Calculations on V3Rh3Co2 (space group Immm) (at 8 GPa) with PBEsol+DMFT yield a γ of 35.088 mJ/(mol K²).
With PBEsol+DMFT, we obtain for Nb2Co (space group P-3m1) a γ of 20.535 mJ/(mol K²).